First-principles data

## In2MgSe4 (R-3m), 2D form, 2 layers
vdW-DF-cx results
cleavage energy: 0.29 J/m^2

## LuTeF7 (Cmme)
r²SCAN+D4 results
total magnetic moment per atom: 0.00 μ_B/atom

## α-ZrNI (Pmmn)
r2SCAN results
electron density-of-states effective mass: 1.25 mₑ
r2SCAN electron effective mass mn* (minimum over directions): 0.31 mₑ
energy separation to the next conduction band at the CBM: 1.80 eV
density of states effective mass of holes mdh: 0.70 mₑ
hole effective mass in the lightest direction: 0.19 mₑ
hole effective mass in the heaviest direction: 1.76 mₑ

## KRbO (R-3m)
rev-vdW-DF2 results
area-normalized exfoliation energy: 6.2 meV/Å^2